Simulation summary

r2SCAN gives MnNaS3Zr (Cmcm) a principal EFG component Vzz at the Na site of 0.23 ×10²¹ V/m², a (Vxx − Vyy)/Vzz at the Na site of 0.05, a Na NQCC (absolute value) of 0.574 MHz, a highest zero-field quadrupole resonance frequency of the Na nuclei of 0.287 MHz, a principal EFG component Vzz at the Mn site of -3.95 ×10²¹ V/m² and a (Vxx − Vyy)/Vzz at the Mn site of 0.26.

perturbation theory (r2SCAN) predicts that CaCeLa2N4 (C2/m) (temperature: 600, bands: hse06, carriers: electrons, doping: 19) has a clamped-ion permittivity ε∞ used for AMSET transport calculations of 9.0.

r2SCAN predicts that CNb3Ni (Cmcm) has a real part of the dielectric function at 633 nm of -3.0 and an optical dielectric constant (imaginary part, 633 nm) of 24.

r2SCAN+U gives columbite-type NiO6V2 a magnetic moment at the Ni site of 1.67 Bohr magnetons and a magnetic moment at the V site of 0.06 Bohr magnetons.

r2SCAN predicts that BiO6SbSn (P-31c) has a nearest-neighbour Sb–O distance of 1.99 Å, a nearest-neighbour Sn–O distance of 2.07 Å and a nearest-neighbour Bi–O distance of 2.40 Å.

r2SCAN predicts that AlNb2 (P4_2/mnm) has a shear modulus of elasticity of 89.3 GPa, a Young modulus of 227 GPa, a lateral contraction ratio ν of 0.27, a volumetric mass density of 6.89 g/cc, a bulk modulus (K) of 167 GPa and a universal elastic anisotropy (AU) of 0.03. As measured, it has a density of 6.895 g/cm³ (X-ray).

r2SCAN+rVV10 predicts that Ba2Br6Cd (P2_1/c) has a Ba 5p electron count per atom (filled states) of 6.0, an occupied Ba 5p band centre relative to the VBM of -11.32 eV, a Cd 4d electron count per atom (filled states) of 10, an occupied Cd 4d band centre relative to the VBM of -7.01 eV, a Br 4p electron count per atom (filled states) of 5.7 and an occupied Br 4p band centre relative to the VBM of -1.26 eV.

r2SCAN gives CdGa2GeAs4 (I-42m) (on the lattice of CdGa2SnAs4) a C44 of 44.97 GPa, a Poisson's ratio (Voigt–Reuss–Hill average) of 0.208, an isotropic aggregate VP of 4.384 km/s, a transverse elastic wave velocity in the polycrystal of 2.663 km/s and a Debye temperature from elastic wave velocities of 297.7 K.

r2SCAN+rVV10 predicts that FLa5P4 (I4) has an unscreened Drude plasma energy of 3.32 eV, a minimum Drude plasma frequency over polarization directions of 3.10 eV, an energy of the lowest-lying plasmon of 1.31 eV, a width of the transparency window above the plasmon of 0.37 eV, an αs (opaque sample) of 64 % and a fraction of daylight transmitted by a 10-nm-thick film of 56 %.

r2SCAN with HSE06 band edges predicts that a carbon-for-hafnium substitution in ferroelectric orthorhombic HfO2 (remark: further charges may be stable) has a zero-phonon line for hole capture in charge state -3 of 4.76 eV, a lattice relaxation energy for hole capture by the -3 charge state of 1.38 eV, an average phonon energy ⟨ħω⟩ for hole trapping at a defect of charge -3 of 81 meV, a classical activation energy for non-radiative capture of a hole by the defect with charge -3 of 2.05 eV, a PL peak position for radiative hole capture by the -3 charge state of 3.37 eV and a 300 K emission peak width (FWHM) for capture of a VBM hole by the -3 charge state of 0.82 eV.

r2SCAN+rVV10 predicts that CuF20Sb2Xe4 (I-4) has a root-mean-square displacement of Cu along one axis at 298 K of 0.132 Å, a root-mean-square displacement of Sb along one axis at 298 K of 0.163 Å, a root-mean-square displacement of Xe along one axis at 298 K of 0.150 Å and a root-mean-square displacement of F along one axis at 298 K of 0.220 Å.

HSE06 with spin–orbit coupling predicts that electrons in BiClO3Se (P2_12_12_1) has a peak thermoelectric power factor per relaxation time at room temperature of 8.7 ×10¹⁰ W/(m K² s) and a peak thermoelectric power factor per relaxation time at 600 K of 15 ×10¹⁰ W/(m K² s).

r2SCAN gives FeNi14Zn (Amm2) a principal EFG component Vzz at the Fe site of 1.75 ×10²¹ V/m², a (Vxx − Vyy)/Vzz at the Fe site of 0.42, a principal EFG component Vzz at the Zn site of 0.41 ×10²¹ V/m², a (Vxx − Vyy)/Vzz at the Zn site of 0.25, a Zn NQCC (absolute value) of 1.22 MHz and a highest zero-field quadrupole resonance frequency of the Zn nuclei of 0.362 MHz.

r2SCAN gives Mn2V9 (C2/m) an imaginary dielectric function ε2 (interband only) at 0.5 eV of 89, an imaginary dielectric function ε2 (interband only) at 0.75 eV of 46, an imaginary dielectric function ε2 (interband only) at 1 eV of 37, an imaginary dielectric function ε2 (interband only) at 1.25 eV of 33, an imaginary dielectric function ε2 (interband only) at 1.5 eV of 31 and an imaginary dielectric function ε2 (interband only) at 2 eV of 30.

v2-sregTM predicts that a (010)-oriented AgSiY surface (Pnma) (d_slab = 8.3 Å) has a theoretical energy gap of 0.00 eV.

r2SCAN predicts that Co2FeGe2 (Pmma) has an orbital-resolved DOS at EF for Fe 3d (eV⁻¹ per Fe atom) of 0.68, an orbital-resolved DOS at EF for Co 3d (eV⁻¹ per Co atom) of 1.07, an orbital-resolved DOS at EF for Ge 4s (eV⁻¹ per Ge atom) of 0.035 and an orbital-resolved DOS at EF for Ge 4p (eV⁻¹ per Ge atom) of 0.23.